Computed values

Calculations on Hf2PS [#187] with isotropic Eliashberg theory in PBEsol yield a superconducting transition temperature from isotropic Eliashberg theory of 0.9 K.

With AFQMC on cohesion (with the RPA's size correction), we obtain for B3PO3 [Amm2] a cohesive energy from auxiliary-field quantum Monte Carlo of 5.98 eV atom⁻¹ and a correlation fraction of the cohesive energy (E_coh^corr/E_coh) of 29 %.